First-principles data

tetragonal Ag2Au2Ti7Zr in #107 by EAM (force field) (remark: doubtful: it relaxed to a cell whose proportions differ from the given one's by over 8%) → volume of the conventional unit cell 442.1 Å³, number of formula units Z 2, volume per atom 18.42 Å³